Compound	Symmetry	System	Theory	net magnetization [μB per atom]
W-Fe-Ni compound WFe₂Ni	P4/mmm, no. 123	at 2.5 gigapascals	WC	0.42